Calculated properties

Task: estimate the r2SCAN+U and HSE06 result for Bi2CuFeO6 in R3.
Answer: maximum e_33 over all directions 4.00 C/m2, max. longitudinal piezo coefficient d 33.6 pC/N, largest shear piezoelectric modulus d 62.1 pC/N, magnitude of d_h 22.3 pC/N, largest longitudinal piezoelectric voltage constant 66.6 mV m/N and maximum thickness-mode electromechanical coupling coefficient k_t² 21.6 %

Q: What does r2SCAN+rVV10 and r2SCAN give for tetragonal CuAlSnSe4 in I-4, #82?
A: The maximum e_33 over all directions is 0.19 C/m2, the max. longitudinal piezo coefficient d is 3.0 pC/N, the largest shear piezoelectric modulus d is 5.3 pC/N, the magnitude of d_h is 0.0 pC/N, the largest longitudinal piezoelectric voltage constant is 32.2 mV m/N and the maximum thickness-mode electromechanical coupling coefficient k_t² is 0.5 %.

Q: What does r2SCAN+rVV10 and r2SCAN give for BaAu2SnSe3S in P1?
A: The maximum e_33 over all directions is 0.19 C/m2, the max. longitudinal piezo coefficient d is 12.5 pC/N, the largest shear piezoelectric modulus d is 17.6 pC/N, the magnitude of d_h is 2.4 pC/N, the largest longitudinal piezoelectric voltage constant is 91.3 mV m/N and the maximum thickness-mode electromechanical coupling coefficient k_t² is 0.6 %.

Q: What does r2SCAN+rVV10 and r2SCAN give for monoclinic Zn2Sn2SbP3 in C2, #5?
A: The maximum e_33 over all directions is 0.06 C/m2, the max. longitudinal piezo coefficient d is 0.5 pC/N, the largest shear piezoelectric modulus d is 1.1 pC/N, the magnitude of d_h is 0.3 pC/N, the largest longitudinal piezoelectric voltage constant is 3.9 mV m/N and the maximum thickness-mode electromechanical coupling coefficient k_t² is 0.0 %.

Q: What does r2SCAN+rVV10 and r2SCAN give for HgCdTe2 in I-42d?
A: The maximum e_33 over all directions is 0.09 C/m2, the max. longitudinal piezo coefficient d is 2.4 pC/N, the largest shear piezoelectric modulus d is 4.2 pC/N, the magnitude of d_h is 0.0 pC/N, the largest longitudinal piezoelectric voltage constant is 16.5 mV m/N and the maximum thickness-mode electromechanical coupling coefficient k_t² is 0.1 %.

Task: estimate the DFT-r2SCAN result for monoclinic Cu2CdGeTe2S2 in C2, #5.
Answer: maximum e_33 over all directions 0.07 C/m2, max. longitudinal piezo coefficient d 1.6 pC/N, largest shear piezoelectric modulus d 3.6 pC/N, magnitude of d_h 0.3 pC/N, largest longitudinal piezoelectric voltage constant 12.3 mV m/N and maximum thickness-mode electromechanical coupling coefficient k_t² 0.0 %

Q: What does DFT-r2SCAN give for BaCu2SnS4 in C2?
A: The maximum e_33 over all directions is 0.31 C/m2, the max. longitudinal piezo coefficient d is 6.2 pC/N, the largest shear piezoelectric modulus d is 16.0 pC/N, the magnitude of d_h is 2.2 pC/N, the largest longitudinal piezoelectric voltage constant is 64.2 mV m/N and the maximum thickness-mode electromechanical coupling coefficient k_t² is 1.1 %.